DFT results

With r²SCAN, we obtain for CuZrGeSb (space group P4/nmm) a Sb-site Vzz of 12.9 ×10²¹ V/m², a ηQ(Sb) of 0.00, a Sb quadrupolar coupling magnitude of 169 MHz and a highest nuclear quadrupole resonance frequency of antimony of 50.7 MHz.

With HSE06, we obtain for NiCoYP2 (space group I-4m2) a theoretical VBM–CBM gap of 0.0 eV.

Calculations on Ga2Y4O9 (space group Pbcn) with r²SCAN+SOC yield a VB spin splitting of 0.00 meV, a valence-band spin-splitting coefficient α of 0.00 eV Å, a conduction-band spin splitting of 0.00 meV and a conduction-band spin-splitting coefficient α of 0.00 eV Å.

Calculations on Te2SeO7 (space group Pmn21) with HSE06 yield a theoretical minimum direct energy gap of 4.62 eV.

Calculations on BiSb7O14 (space group P1) with r²SCAN (remark: doubtful) yield a directionally averaged hole effective mass (harmonic mean) of 2.122 m0.

Calculations on electrons in delta-SrSiO3 with r²SCAN+SOC yield a thermopower at 600 K for a doping level of 1e+18 cm⁻³ of -490 uV/K, a thermopower at 600 K for a doping level of 1e+19 cm⁻³ of -295 uV/K and a thermopower at 600 K for a doping level of 1e+20 cm⁻³ of -122 uV/K.

With r²SCAN+rVV10, we obtain for the gallium arsenide (110)/lanthanum ferrite (100) interface a W_sep of 1.35 J/m^2, a shortest interfacial contact distance of 1.95 angstrom and a dipole potential step across the interface of 1.24 eV.

Calculations on a dilute Sn solute in AlTi3C2 MAX phase with r²SCAN yield a Sn solution enthalpy of -1.25 eV, a ΔH_sol(Sn) at saturation of -0.41 eV and a misfit volume of Sn of 3.1 Å^3.

Calculations on Cu3Zn4 (space group P63/m) with r²SCAN yield an enthalpy of formation of -0.1 eV/atom.

Calculations on CoPbHBP2O9 (space group P-1) with r²SCAN+U yield a Pb-site Vzz of -7.83 ×10²¹ V/m², a ηQ(Pb) of 0.90, a Co-site Vzz of 9.20 ×10²¹ V/m², a ηQ(Co) of 0.31, a Co quadrupolar coupling magnitude of 93.4 MHz and a highest nuclear quadrupole resonance frequency of cobalt of 19.8 MHz.

Calculations on RhNi2Cu3O6 (space group C2/m) with r²SCAN+U yield a cell volume per atom of 11 Å³ per atom.

With r²SCAN+rVV10, we obtain for RuOCl2 (space group Immm) a closest Ru–O contact distance of 1.83 angstrom and a closest Ru–Cl contact distance of 2.39 angstrom.

With r²SCAN, we obtain for ScHfAu6 (space group C2/m) a Hf quadrupolar coupling magnitude of 612 MHz and a highest nuclear quadrupole resonance frequency of hafnium of 130 MHz.

Calculations on ZnBa2F6 (space group I4/mmm) with r²SCAN yield a cell volume per atom of 15 Å³ per atom.

Calculations on Fe_V in beta-V2O5 (space group P21/m) (site 2e at 0.2 0.25 0.4) with r²SCAN+rVV10 with HSE06 band edges (remark: further charges may be stable) yield a trap level Et − Ev (+1/0) of 0.76 eV, a trap depth Ec − Et (+1/0) of 2.14 eV, a trap level Et − Ev (0/-1) of 1.80 eV, a trap depth Ec − Et (0/-1) of 1.09 eV, a trap level Et − Ev (-1/-2) of 2.69 eV and a trap depth Ec − Et (-1/-2) of 0.21 eV.

With HSE06+SOC, we obtain for the Al0.75Ga0.25As0.9375P0.0625/aluminum arsenide heterojunction (substrate: GaAs(001)) a conduction band step from the first layer to the second layer of -0.117 eV, a valence band step from the second layer to the first layer of 0.119 eV, a theoretical bandgap of the first layer of 1.97 eV and a theoretical bandgap of the second layer of 1.97 eV.

Calculations on CaMg2Ga (space group Cmcm) with r²SCAN yield a Drude plasma frequency of 4.09 eV, a root-mean-square Fermi velocity of 5.71 ×10⁵ m/s, a ρ·λ of 18.0 ×10⁻¹⁶ Ω m², a minimum plasma frequency of 3.91 eV, a highest plasma frequency ωp in any direction of 4.22 eV and a figure of merit ρλ along the optimal transport axis of 17.8 ×10⁻¹⁶ Ω m².

With r²SCAN shifted to the HSE06 gap, we obtain for TaBi2AgO6 (space group P21/c) a lowest photon energy with direct absorption coefficient α_dir ≥ 1 μm⁻¹ of 3.89 eV, a theoretical offset of the absorption onset above the band gap of 0.67 eV, a lowest photon energy with direct absorption coefficient α_dir ≥ 10 μm⁻¹ of 4.23 eV, an optical absorption coefficient for vertical transitions at a wavelength of 589 nm of 0.00 per μm and a η_max of an ideal 0.5 μm thick solar cell (direct transitions only) of 0.2 %.

Calculations on Pd6Si (space group P4/mmm) with r²SCAN yield a cell volume per atom of 15 Å³ per atom.

Calculations on a dilute Ta solute in tetragonal Mo5Si3 (space group I4/mcm) with r²SCAN (remark: it replaces Mo; with a chemical potential of -0.31 eV for the replaced atom) yield a dissolution energy from the elemental solute of -0.81 eV.

With r²SCAN+rVV10 shifted to the HSE06 gap, we obtain for C24H16CoN10Se2 (space group P-1) a n(0) of 1.90, an ion-clamped dielectric constant of 3.61, an index of refraction n for 589 nm light of 1.97, a double refraction at long wavelengths of 0.316, an optical birefringence at 589 nm of 0.352 and a Vd of 14.

Calculations on Ta2VCN2 (space group Cm) with PBEsol yield a room-temperature resistivity of 29 μΩ cm.

With r²SCAN, we obtain for C15 Fe2Zr an unscreened plasma energy of the conduction electrons of 3.79 eV, a lowest plasmon energy of 17.38 eV, a −Re(ε)/Im(ε) at a wavelength of 633 nm of 0.06, a solar absorptance of an opaque sample of 41 %, a luminous transmittance T_lum for a 10 nm thin film of 17 % and an average imaginary part of the interband relative permittivity (800–2500 nm) of 34.

Calculations on ZnLiFrPo2 (space group I-4m2) with r²SCAN+rVV10 yield an energy above the hull (EAH) of 0.0 meV/atom, a ρ of 7.03 g/cm3 and a formation energy with SOC of -0.755 eV/atom.

With HSE06, we obtain for Cu2Mo (space group I4/mmm) a DOS near EF (about ±0.2 eV) of 0.536 states/eV per atom and an average Fermi velocity of 6.143 10⁵ m/s.

With r²SCAN, we obtain for Ba2AuGeSi2 (space group Fmmm) a Ge-site Vzz of -5.09 ×10²¹ V/m², a ηQ(Ge) of 0.88, a Ge quadrupolar coupling magnitude of 24.1 MHz, a highest nuclear quadrupole resonance frequency of germanium of 3.76 MHz and a Si-site Vzz of 2.01 ×10²¹ V/m².

Calculations on Ga3MnNb2 (space group R-3m) with r²SCAN (remark: metallic, and in good metals electrons carry most of the heat) yield a B/G of 1.52, a vl of 5.96 km s⁻¹, a shear wave velocity of 3.53 km s⁻¹, a mean acoustic wave velocity of 3.91 km s⁻¹, a T_Debye of 469 K and a minimum lattice thermal conductivity κ_min of 1.2 W/(m K).

Calculations on BiAgNa2Br6 (space group R3) with r²SCAN+rVV10 yield an enthalpy of formation of -1.1 eV/atom.

Calculations on V2ZnO2F8 (space group P-1) with r²SCAN+SOC yield a VB spin splitting of 0.00 meV, a valence-band spin-splitting coefficient α of 0.00 eV Å, a conduction-band spin splitting of 0.00 meV and a conduction-band spin-splitting coefficient α of 0.00 eV Å.

With r²SCAN, we obtain for Zn3Ni2Ca4 (space group C2/m) a reflectance (λ = 450 nm) of 54 %, a reflectance (λ = 550 nm) of 53 %, a reflectance (λ = 633 nm) of 60 % and a reflectance (λ = 650 nm) of 61 %.

Calculations on AlZnY (space group P63/mmc) with r²SCAN yield a bulk modulus B of 76 GPa.

Calculations on MoCr4 (space group R-3m) with r²SCAN yield a DOS near EF (about ±0.2 eV) of 0.637 states/eV per atom.